First-principles data

When TmIr (#221) is calculated with r2SCAN meta-GGA, the wavelength at the reflectance minimum is 440 nm and the reflectivity at the bottom of the spectral dip is 23 %.
When AuGeSb2 (I-42d) is calculated with r²SCAN+rVV10, the wavelength at the reflectance minimum is 510 nm and the reflectivity at the bottom of the spectral dip is 37 %.
When PrPdSn (#189) is calculated with r2SCAN meta-GGA, the wavelength at the reflectance minimum is 520 nm and the reflectivity at the bottom of the spectral dip is 46 %.
We ran r2SCAN meta-GGA on MgRuBi (#139) and found that its wavelength at the reflectance minimum is 490 nm and its reflectivity at the bottom of the spectral dip is 40 %.
We ran r2SCAN meta-GGA on Ca2IrInN (#123) and found that its wavelength at the reflectance minimum is 500 nm and its reflectivity at the bottom of the spectral dip is 50 %.
When Y3Ni2Ge4 (#12) is calculated with r2SCAN meta-GGA, the wavelength at the reflectance minimum is 510 nm and the reflectivity at the bottom of the spectral dip is 36 %.
When Nb4AuZnC2 (#187) is calculated with r2SCAN meta-GGA, the wavelength at the reflectance minimum is 570 nm and the reflectivity at the bottom of the spectral dip is 49 %.
When Sr2Mg3Cd (R-3m) is calculated with r2SCAN meta-GGA, the wavelength at the reflectance minimum is 390 nm and the reflectivity at the bottom of the spectral dip is 46 %.